In₂NSb [P3m1] by CHGNet 0.3.0 (machine-learned potential) (remark: doubtful: it relaxed to a cell whose proportions differ from the given one's by over 8%) => unit cell volume (Z = 1) 92.14 Å³